{"formula": "Ca2RhPt2", "sg": "No. 71", "xc": "r²SCAN", "mean Bader charge (Ca) [e]": 1.40, "mean Bader charge (Rh) [e]": -0.64, "mean Bader charge (Pt) [e]": -1.08}
{"formula": "Ti2Ta8Ru", "sg": "No. 12", "xc": "r²SCAN", "volume [Å³/atom]": 17.3}
{"formula": "Y2Sc2As3S", "sg": "No. 65", "xc": "HISS", "volume [Å³/atom]": 21.9}
{"formula": "Cu3Au-type Mn3Ge(100) slab", "case": "outermost layer 2 Mn, subsurface Ge and, on the other side, outermost layer Mn, subsurface Ge", "xc": "r²SCAN", "mean tensile surface stress averaged over directions [N/m]": 1.1}
{"formula": "CoPS", "sg": "Pbca", "xc": "r²SCAN with spin–orbit coupling", "remark": "The undoped crystal's own electrons and holes change the coefficient by 10 μV/K or more up to 10¹⁸ per cm³ at 900 K, and the second set's often at heavier doping and lower temperature too. Those values hang on the gap, and on giving electrons and holes the same relaxation time. r2SCAN usually makes a gap too narrow. HSE06 gives these bands a gap of 1.88 eV", "undoped Seebeck coefficient with scattering by density of states (600 K) [μV/K]": 709, "undoped Seebeck coefficient with scattering by density of states (900 K) [μV/K]": 459}
{"formula": "Hf4V2CN", "sg": "No. 164", "xc": "HSE06", "energy of formation [eV/atom]": -0.62}
{"formula": "ScAg3As2O8", "sg": "C2/m", "case": "+1.6% biaxial strain in the (100) plane", "xc": "HSE06", "mean electron mass [m_e]": 0.39}
{"formula": "a-Se0.84As0.11Ge0.05", "xc": "r²SCAN", "remark": "a learned potential made the glass", "static dielectric constant": 9.946}
{"formula": "C8H18N2NiP2S2", "sg": "P21/c", "xc": "r²SCAN+rVV10", "elastic constant (C11) [GPa]": 22.7, "elastic constant (C12) [GPa]": 7.0, "elastic constant (C13) [GPa]": 8.5, "elastic constant (C22) [GPa]": 14.6, "elastic constant (C23) [GPa]": 6.1, "elastic constant (C33) [GPa]": 19.1}
{"formula": "YRuSi2", "sg": "P21/m", "xc": "r²SCAN", "mean energy of a set of vacancies [eV]": 2.20}
{"formula": "selenium", "sg": "No. 9", "xc": "r²SCAN+rVV10", "energy above hull [meV/atom]": 138, "cohesive energy [eV/atom]": 2.56, "density [g/cm³]": 4.48, "expt.": "Se (P3121): cohesive energy = 237 kJ/mol (0 K); Se (metallic, P3121): density = 4.79 g/cm³ (298 K)"}
{"formula": "K2SmPuTe4", "sg": "P2/m", "xc": "r²SCAN+rVV10", "distance to the next valence band of its spin [eV]": 0.06}
{"formula": "SnSb2Te4", "sg": "No. 166", "xc": "HSE06", "calculated least direct gap [eV]": 0.47, "calculated band gap with spin-orbit coupling [eV]": 0.11}
{"formula": "C0.969Si0.031", "sg": "No. 227", "case": "random solid solution", "xc": "HSE06", "calculated band gap with spin-orbit coupling [eV]": 4.84, "calculated gap bowing [eV]": 11.33}
{"formula": "NiAl2Si2", "sg": "No. 71", "xc": "r²SCAN", "reflectance (450 nm) [%]": 56, "reflectance (550 nm) [%]": 53, "reflectance (633 nm) [%]": 52, "reflectance (650 nm) [%]": 52}
{"formula": "cesium silver bismuth chloride double perovskite", "sg": "No. 225", "xc": "r²SCAN", "elastic constant C66 [GPa]": 8.7}
{"formula": "a-Si0.56W0.44", "xc": "r²SCAN", "remark": "a learned potential made the glass; this method failed its lab check", "total thermal conductivity (100 K) [W/(m K)]": 1.28, "total thermal conductivity (150 K) [W/(m K)]": 1.81, "total thermal conductivity (200 K) [W/(m K)]": 2.30, "total thermal conductivity (250 K) [W/(m K)]": 2.79, "total thermal conductivity (400 K) [W/(m K)]": 4.26, "total thermal conductivity (500 K) [W/(m K)]": 5.28}
{"formula": "AgAlGe2As4", "sg": "I-4", "xc": "HSE06", "calculated least direct gap [eV]": 0.60}
{"formula": "MnRh2S4", "sg": "No. 227", "xc": "r²SCAN", "bulk modulus [GPa]": 104}
{"formula": "Ca2(Se2O5)(SeO3)", "sg": "No. 2", "case": "interstitial O (O_{i})", "xc": "r²SCAN with HSE06 band edges", "remark": "further charges may be stable", "unpaired electrons (charge 0)": 0.00, "unpaired electrons (charge -1)": 1, "unpaired electrons (charge -2)": 0.00}
{"formula": "La3Pd3Ge", "sg": "No. 44", "xc": "r²SCAN", "electron phonon coupling lambda": 0.48, "three lowest branches share of lambda [%]": 36, "superconducting temperature [K]": 0.47, "superconducting temperature anisotropic [K]": 0.57, "superconducting temperature by McMillan's formula [K]": 0.55, "superconducting temperature by Allen and Dynes formula [K]": 0.56}
{"formula": "Sc2AuZn3", "sg": "No. 25", "xc": "r²SCAN", "elastic constant (C44) [GPa]": 63.6, "elastic constant (C55) [GPa]": 40.7, "elastic constant (C66) [GPa]": 43.9}
{"formula": "C12H16Cu2N8", "sg": "No. 43", "xc": "HSE06", "calculated band gap [eV]": 4.26}
{"formula": "BaMnRhO6", "sg": "No. 149", "xc": "r²SCAN", "rms displacement at 298 K (O, c) [Å]": 0.107, "rms displacement at 298 K (O, perpendicular to c) [Å]": 0.094}
{"formula": "CsAgC2", "sg": "No. 123", "xc": "optB88-vdW", "lowest optical phonon at the zone centre (negative if imaginary) [cm⁻¹]": 33.37}
{"formula": "MgB2S4O16", "sg": "No. 15", "xc": "HSE06", "calculated band gap [eV]": 8.51}
{"formula": "monolayer WSSe (Se side down) on Co(0001)", "xc": "r²SCAN+rVV10", "unrelaxed work of separation [J/m²]": 0.955, "spacing [Å]": 2.469, "work function of the contact [eV]": 5.138, "change of vacuum level on adding the sheet [eV]": -0.271}
{"formula": "BaPb3Co5Mn3F24", "sg": "P1", "xc": "HSE06", "calculated least direct gap [eV]": 4.69, "density [g/cm³]": 5.06, "energy above competing phases [meV/atom]": 52}
{"formula": "BeZnTe2", "sg": "No. 31", "case": "-1.2% uniaxial strain along [001]", "xc": "HSE06", "calculated band gap [eV]": 2.62}
{"formula": "Pb2SnS2Se", "sg": "No. 156", "xc": "r²SCAN", "remark": "doubtful", "mean electron mass [m_e]": 0.13}
{"formula": "Ba3Sr13", "sg": "Amm2", "xc": "r²SCAN", "remark": "metallic, and in good metals electrons carry most of the heat", "bulk over shear modulus": 1.79, "longitudinal sound speed [km/s]": 2.59, "transverse sound speed [km/s]": 1.47, "mean sound speed [km/s]": 1.63, "Debye temperature [K]": 126, "minimum lattice thermal conductivity [W/(m K)]": 0.21}
{"formula": "Cu2ZnIn2Se3S2", "sg": "No. 8", "xc": "PET-OMAD-S (machine-learned potential)", "lowest optical phonon at the zone centre (negative if imaginary) [cm⁻¹]": 39.60}